Calculated properties

r²SCAN predicts that Ga3CuLa [I4mm] has a u_rms,∥c(La, 298 K) of 0.090 Å, a 298 K rms displacement ⟨u_⊥c²⟩^(1/2) of lanthanum atoms of 0.074 Å, a u_rms,∥c(Cu, 298 K) of 0.091 Å, a 298 K rms displacement ⟨u_⊥c²⟩^(1/2) of copper atoms of 0.095 Å, a u_rms,∥c(Ga, 298 K) of 0.090 Å and a 298 K rms displacement ⟨u_⊥c²⟩^(1/2) of gallium atoms of 0.093 Å.

r²SCAN+rVV10 gives ZrRb2As2S6 [P-3] a u_rms,∥c(Rb, 298 K) of 0.132 Å, a 298 K rms displacement ⟨u_⊥c²⟩^(1/2) of rubidium atoms of 0.181 Å, a u_rms,∥c(Zr, 298 K) of 0.127 Å, a 298 K rms displacement ⟨u_⊥c²⟩^(1/2) of zirconium atoms of 0.098 Å, a u_rms,∥c(As, 298 K) of 0.112 Å and a 298 K rms displacement ⟨u_⊥c²⟩^(1/2) of arsenic atoms of 0.123 Å.

r²SCAN+rVV10 predicts that CdMgSe2 [Pmc21] has a u_rms(Mg) along a at 298 K of 0.136 Å, a square root of the b-axis mean-square displacement of Mg at 298 K of 0.138 Å, a u_rms,∥c(Mg, 298 K) of 0.140 Å, a u_rms(Cd) along a at 298 K of 0.144 Å, a square root of the b-axis mean-square displacement of Cd at 298 K of 0.149 Å and a u_rms,∥c(Cd, 298 K) of 0.150 Å.

r²SCAN gives Ga2Ca5N4 [Cmce] a u_rms(N) along a at 298 K of 0.087 Å, a square root of the b-axis mean-square displacement of N at 298 K of 0.078 Å and a u_rms,∥c(N, 298 K) of 0.081 Å.

r²SCAN predicts that Y3SbO7 [P-1] has a u_rms(Y) along a at 298 K of 0.062 Å, a square root of the b-axis mean-square displacement of Y at 298 K of 0.066 Å, a u_rms,∥c(Y, 298 K) of 0.066 Å, a u_rms(Sb) along a at 298 K of 0.049 Å, a square root of the b-axis mean-square displacement of Sb at 298 K of 0.054 Å and a u_rms,∥c(Sb, 298 K) of 0.050 Å.

r²SCAN+U predicts that Ga2Mn3O8 [C2/m] has a u_rms(Mn) along a at 298 K of 0.079 Å, a square root of the b-axis mean-square displacement of Mn at 298 K of 0.056 Å, a u_rms,∥c(Mn, 298 K) of 0.068 Å, a u_rms(Ga) along a at 298 K of 0.066 Å, a square root of the b-axis mean-square displacement of Ga at 298 K of 0.060 Å and a u_rms,∥c(Ga, 298 K) of 0.073 Å.

r²SCAN predicts that Mg2Cu3SbO6 [R-3c] has a u_rms,∥c(O, 298 K) of 0.067 Å and a 298 K rms displacement ⟨u_⊥c²⟩^(1/2) of oxygen atoms of 0.077 Å.

r²SCAN predicts that Sm2ZnS2O14Te2 [P-1] has a u_rms(Te) along a at 298 K of 0.081 Å, a square root of the b-axis mean-square displacement of Te at 298 K of 0.090 Å, a u_rms,∥c(Te, 298 K) of 0.084 Å, a u_rms(S) along a at 298 K of 0.098 Å, a square root of the b-axis mean-square displacement of S at 298 K of 0.083 Å and a u_rms,∥c(S, 298 K) of 0.082 Å.

r²SCAN predicts that NdMg12 [I4/mmm] has a u_rms,∥c(Nd, 298 K) of 0.105 Å, a 298 K rms displacement ⟨u_⊥c²⟩^(1/2) of neodymium atoms of 0.102 Å, a u_rms,∥c(Mg, 298 K) of 0.124 Å and a 298 K rms displacement ⟨u_⊥c²⟩^(1/2) of magnesium atoms of 0.118 Å.

r²SCAN gives ZnAl2Se4 [I-4] a u_rms,∥c(Zn, 298 K) of 0.115 Å, a 298 K rms displacement ⟨u_⊥c²⟩^(1/2) of zinc atoms of 0.110 Å, a u_rms,∥c(Al, 298 K) of 0.095 Å, a 298 K rms displacement ⟨u_⊥c²⟩^(1/2) of aluminum atoms of 0.099 Å, a u_rms,∥c(Se, 298 K) of 0.098 Å and a 298 K rms displacement ⟨u_⊥c²⟩^(1/2) of selenium atoms of 0.098 Å.

r²SCAN+U gives CrAlGa2O6 [R3] a u_rms,∥c(Ga, 298 K) of 0.061 Å, a 298 K rms displacement ⟨u_⊥c²⟩^(1/2) of gallium atoms of 0.056 Å, a u_rms,∥c(Al, 298 K) of 0.059 Å, a 298 K rms displacement ⟨u_⊥c²⟩^(1/2) of aluminum atoms of 0.056 Å, a u_rms,∥c(Cr, 298 K) of 0.053 Å and a 298 K rms displacement ⟨u_⊥c²⟩^(1/2) of chromium atoms of 0.050 Å.

r²SCAN gives BaLaSi4N7 [P63mc] a u_rms,∥c(N, 298 K) of 0.074 Å and a 298 K rms displacement ⟨u_⊥c²⟩^(1/2) of nitrogen atoms of 0.083 Å.

r²SCAN predicts that Cr2PrSi2C [P4/mmm] has a u_rms,∥c(C, 298 K) of 0.075 Å and a 298 K rms displacement ⟨u_⊥c²⟩^(1/2) of carbon atoms of 0.063 Å.

r²SCAN predicts that SnSc2MgO6 [R3] has a u_rms,∥c(Mg, 298 K) of 0.077 Å, a 298 K rms displacement ⟨u_⊥c²⟩^(1/2) of magnesium atoms of 0.071 Å, a u_rms,∥c(Sc, 298 K) of 0.067 Å, a 298 K rms displacement ⟨u_⊥c²⟩^(1/2) of scandium atoms of 0.063 Å, a u_rms,∥c(Sn, 298 K) of 0.059 Å and a 298 K rms displacement ⟨u_⊥c²⟩^(1/2) of tin atoms of 0.056 Å.

r²SCAN+U predicts that NiTi2O5 [C2/c] has a u_rms(Ni) along a at 298 K of 0.071 Å, a square root of the b-axis mean-square displacement of Ni at 298 K of 0.060 Å, a u_rms,∥c(Ni, 298 K) of 0.067 Å, a u_rms(Ti) along a at 298 K of 0.061 Å, a square root of the b-axis mean-square displacement of Ti at 298 K of 0.067 Å and a u_rms,∥c(Ti, 298 K) of 0.066 Å.

r²SCAN gives barium pentafluoroaluminate [P212121] a u_rms(Ba) along a at 298 K of 0.097 Å, a square root of the b-axis mean-square displacement of Ba at 298 K of 0.092 Å, a u_rms,∥c(Ba, 298 K) of 0.087 Å, a u_rms(Al) along a at 298 K of 0.087 Å, a square root of the b-axis mean-square displacement of Al at 298 K of 0.084 Å and a u_rms,∥c(Al, 298 K) of 0.077 Å.

r²SCAN predicts that InMoSbO6 [P42nm] has a u_rms,∥c(In, 298 K) of 0.055 Å, a 298 K rms displacement ⟨u_⊥c²⟩^(1/2) of indium atoms of 0.066 Å, a u_rms,∥c(Mo, 298 K) of 0.051 Å, a 298 K rms displacement ⟨u_⊥c²⟩^(1/2) of molybdenum atoms of 0.057 Å, a u_rms,∥c(Sb, 298 K) of 0.050 Å and a 298 K rms displacement ⟨u_⊥c²⟩^(1/2) of antimony atoms of 0.056 Å.

r²SCAN predicts that Ti2Al2BaO8 [P-3] has a u_rms,∥c(O, 298 K) of 0.110 Å and a 298 K rms displacement ⟨u_⊥c²⟩^(1/2) of oxygen atoms of 0.116 Å.

r²SCAN gives BaSbF5 [Pbcm] a u_rms(F) along a at 298 K of 0.159 Å, a square root of the b-axis mean-square displacement of F at 298 K of 0.163 Å and a u_rms,∥c(F, 298 K) of 0.145 Å.

r²SCAN gives Nb3CaO6 [Immm] a u_rms(Ca) along a at 298 K of 0.067 Å, a square root of the b-axis mean-square displacement of Ca at 298 K of 0.099 Å, a u_rms,∥c(Ca, 298 K) of 0.073 Å, a u_rms(Nb) along a at 298 K of 0.059 Å, a square root of the b-axis mean-square displacement of Nb at 298 K of 0.053 Å and a u_rms,∥c(Nb, 298 K) of 0.054 Å.

r²SCAN gives calcium heptafluorotantalate [P21/m] a u_rms(Ca) along a at 298 K of 0.108 Å, a square root of the b-axis mean-square displacement of Ca at 298 K of 0.114 Å, a u_rms,∥c(Ca, 298 K) of 0.094 Å, a u_rms(Ta) along a at 298 K of 0.079 Å, a square root of the b-axis mean-square displacement of Ta at 298 K of 0.092 Å and a u_rms,∥c(Ta, 298 K) of 0.077 Å.

r²SCAN+rVV10 gives C2H6MnO6P2 [P-1] a u_rms(Mn) along a at 298 K of 0.094 Å, a square root of the b-axis mean-square displacement of Mn at 298 K of 0.092 Å, a u_rms,∥c(Mn, 298 K) of 0.098 Å, a u_rms(H) along a at 298 K of 0.175 Å, a square root of the b-axis mean-square displacement of H at 298 K of 0.184 Å and a u_rms,∥c(H, 298 K) of 0.174 Å.

r²SCAN gives Hf2LaF11 [Ibam] a u_rms(La) along a at 298 K of 0.073 Å, a square root of the b-axis mean-square displacement of La at 298 K of 0.072 Å, a u_rms,∥c(La, 298 K) of 0.069 Å, a u_rms(Hf) along a at 298 K of 0.057 Å, a square root of the b-axis mean-square displacement of Hf at 298 K of 0.061 Å and a u_rms,∥c(Hf, 298 K) of 0.085 Å.

r²SCAN gives Al4InCuSe8 [C2] a u_rms(Cu) along a at 298 K of 0.140 Å, a square root of the b-axis mean-square displacement of Cu at 298 K of 0.139 Å, a u_rms,∥c(Cu, 298 K) of 0.135 Å, a u_rms(In) along a at 298 K of 0.105 Å, a square root of the b-axis mean-square displacement of In at 298 K of 0.116 Å and a u_rms,∥c(In, 298 K) of 0.105 Å.